Computed values

With r2SCAN+rVV10, we obtain for cubic Si(111) with an orthorhombic SrZnO2(001) overlayer an ideal work of separation (W_sep) of 2.16 J/m^2, a shortest interatomic distance across the interface of 1.73 angstrom and an interface dipole potential step ΔV of -1.91 eV.

With r2SCAN, we obtain for La3DyO6 (R-3) (remark: 4f levels left out) a calculated smallest direct gap of 4.28 eV.

With TPSS, we obtain for BaSI (Immm) an average electron effective mass of 0.84 m_e.

With r2SCAN, we obtain for NaBC (No. 187) a ρ_calc of 2.69 g/cc, an energy relative to the most stable decomposition products of 22 meV/atom and a cohesive energy of 5.07 eV atom⁻¹.

With r2SCAN+rVV10 shifted to the HSE06 gap, we obtain for Na2SO4·8H2O (No. 2) a direct optical absorption onset E_onset at 1 μm⁻¹ of 7.74 eV, a calculated offset of the absorption onset above the band gap of 0.52 eV, a direct optical absorption onset E_onset at 10 μm⁻¹ of 9.04 eV, an α at 589 nm (direct transitions only) of 0.00 per μm and an ideal solar cell efficiency for a 0.5 μm thick absorber with direct absorption only of 0.0 %.

With HSE06+D3(BJ), we obtain for Ta2CSeTe (P3m1) (remark: doubtful: it includes the strain energy of another functional's geometry) an E_form of -0.77 eV atom⁻¹.

Calculations on Fm-3m LiCl(100) on P42/mnm GeO2(100) with r2SCAN+rVV10 yield an ideal work of separation (W_sep) of 0.198 J/m^2, a shortest interatomic distance across the interface of 2.39 angstrom and an interface dipole potential step ΔV of 0.143 eV.

Calculations on CaLaCo2 (No. 38) with r2SCAN yield a compression modulus of 38 GPa.